At the r²SCAN+rVV10 level, HgCdPCl₂ (C2/m) shows a P–P nearest-neighbor distance of 2.18 Å, a shortest Hg–P distance of 2.41 Å and a shortest Cd–Cl distance of 2.44 Å.

According to r2SCAN, strontium palladium zinc silicide (Sr₂PdZn₄Si₃) (P-4m2) has a shortest Zn–Si distance of 2.47 Å, a shortest Pd–Zn distance of 2.53 Å and a shortest Sr–Si distance of 3.25 Å.

At the r²SCAN+rVV10 level, calcium ytterbium selenide (Ca₂YbSe₃) (P-3m1) shows a shortest Yb–Se distance of 2.92 Å and a shortest Ca–Se distance of 2.94 Å.

At the r2SCAN level, lanthanum yttrium oxide (LaYO₃) (Imma) shows a shortest Y–O distance of 2.23 Å and a shortest La–O distance of 2.32 Å.

According to r²SCAN+rVV10, Ba₂Sc₂Ge₂O (I4/mmm) has a shortest Sc–O distance of 2.22 Å, a shortest Sc–Ge distance of 2.91 Å and a shortest Ba–O distance of 2.95 Å.

According to r2SCAN, intermetallic MgNiGa₅ (P4/mmm) has a shortest Ni–Ga distance of 2.47 Å, a Ga–Ga nearest-neighbor distance of 2.63 Å and a shortest Mg–Ga distance of 2.85 Å.

According to r2SCAN, intermetallic BaCu₃ (P6₃/mmc) has a Cu–Cu nearest-neighbor distance of 2.47 Å and a shortest Ba–Cu distance of 3.07 Å.

At the r²SCAN+rVV10 level, lithium yttrium protactinium selenide (LiYPaSe₄) (Imma) shows a shortest Li–Se distance of 2.62 Å, a shortest Pa–Se distance of 2.85 Å and a shortest Y–Se distance of 2.85 Å.

At the r²SCAN+rVV10 level, ZnAu₂GeTe₄ (I-42m) shows a shortest Ge–Te distance of 2.65 Å, a shortest Zn–Te distance of 2.67 Å and a shortest Au–Te distance of 2.69 Å.

According to r2SCAN, Ga2GeSe (I-42d) has a shortest Ga–Ge distance of 2.42 Å and a shortest Ga–Se distance of 2.56 Å.

According to r2SCAN, Sr2PdGa2 (C2/m) has a shortest Pd–Ga distance of 2.54 Å, a shortest Sr–Ga distance of 3.23 Å and a shortest Sr–Pd distance of 3.30 Å.

According to r²SCAN+U, CuZnPtO4 (Imma) has a shortest Cu–O distance of 1.98 Å, a shortest Zn–O distance of 1.98 Å and a shortest Pt–O distance of 2.02 Å.

At the r2SCAN level, lanthanum rhodium palladium arsenide (La₂RhPd₃As₄) (P-4m2) shows a shortest Pd–As distance of 2.49 Å, a shortest Rh–As distance of 2.55 Å and a shortest La–As distance of 3.32 Å.

At the r2SCAN level, DyCu(TeO₃)₂Cl (P2₁/c) shows a shortest Te–O distance of 1.87 Å, a shortest Cu–O distance of 1.91 Å, a shortest Dy–O distance of 2.31 Å and a shortest Cu–Cl distance of 2.74 Å.

At the r²SCAN+rVV10 level, potassium calcium cadmium arsenide (K₂CaCdAs₂) (P-4m2) shows a shortest Ca–As distance of 2.86 Å, a shortest Cd–As distance of 2.86 Å and a shortest K–As distance of 3.39 Å.

According to r²SCAN+U, SrCe3Ti4O12 (Pm) has a shortest Ti–O distance of 1.95 Å, a shortest Ce–O distance of 2.41 Å and a shortest Sr–O distance of 2.50 Å.

According to r2SCAN, sodium chromium uranium sulfide (Na₂Cr₂US₆) (C2/m) has a shortest Cr–S distance of 2.44 Å, a shortest U–S distance of 2.66 Å and a shortest Na–S distance of 2.80 Å.

According to r2SCAN, C14 Laves phase DyMg₂ (P6₃/mmc) has a Mg–Mg nearest-neighbor distance of 2.94 Å and a shortest Dy–Mg distance of 3.52 Å.

According to r2SCAN, sodium silver bismuth sulfide (NaAg₂Bi₃S₆) (C2/m) has a shortest Ag–S distance of 2.78 Å, a shortest Bi–S distance of 2.78 Å and a shortest Na–S distance of 2.86 Å.

At the r²SCAN+rVV10 level, Sn₂SeI₂ (R-3m) shows a shortest Sn–Se distance of 3.02 Å and a shortest Sn–I distance of 3.17 Å.

According to r²SCAN+rVV10, Rb3KI4 (P2/c) has a shortest K–I distance of 3.55 Å and a shortest Rb–I distance of 3.61 Å.

At the r2SCAN level, lanthanum hafnium nitride (La₃HfN₄) (Cmmm) shows a shortest Hf–N distance of 2.26 Å and a shortest La–N distance of 2.55 Å.

At the r²SCAN+U level, BaMn₃(BO₃)₄ (R32) shows a shortest B–O distance of 1.36 Å, a shortest Mn–O distance of 1.88 Å and a shortest Ba–O distance of 2.58 Å.

At the r²SCAN+rVV10 level, Lu(NH3)Cl3 (P-1) shows a shortest N–H distance of 1.02 Å, a shortest H–Cl distance of 2.32 Å, a shortest Lu–N distance of 2.34 Å and a shortest Lu–Cl distance of 2.49 Å.

According to r2SCAN, intermetallic Zr₂FeAl₃ (R-3m) has a shortest Fe–Al distance of 2.60 Å and a shortest Zr–Al distance of 3.03 Å.

At the r2SCAN level, intermetallic SrCu₄In₂ (I4/mcm) shows a Cu–Cu nearest-neighbor distance of 2.49 Å, a shortest Cu–In distance of 2.64 Å and a shortest Sr–Cu distance of 3.28 Å.

According to r²SCAN+rVV10, C₆H₄Cl₂MnN₂ (P2₁/c) has a shortest C–H distance of 1.08 Å, a shortest C–N distance of 1.16 Å, a C–C nearest-neighbor distance of 1.38 Å, a shortest Mn–N distance of 2.22 Å and a shortest Mn–Cl distance of 2.46 Å.

At the r²SCAN+rVV10 level, cubic perovskite CsCdCl₃ shows a shortest Cd–Cl distance of 2.61 Å and a shortest Cs–Cl distance of 3.69 Å.

According to r2SCAN, intermetallic NiPd₂Zn₄ (I4/mmm) has a shortest Ni–Zn distance of 2.43 Å and a shortest Pd–Zn distance of 2.58 Å.

At the r2SCAN level, tantalum manganese ruthenium silicide (TaMnRuSi) (F-43m) shows a shortest Mn–Si distance of 2.58 Å, a shortest Ta–Mn distance of 2.58 Å and a shortest Ta–Ru distance of 2.58 Å.

According to r2SCAN, MnAu4Zn (C2/m) has a shortest Au–Zn distance of 2.74 Å and a shortest Mn–Au distance of 2.74 Å.

According to r2SCAN, Cu₂AuSbS₄ (I-42m) has a shortest Cu–S distance of 2.30 Å, a shortest Sb–S distance of 2.43 Å and a shortest Au–S distance of 2.50 Å.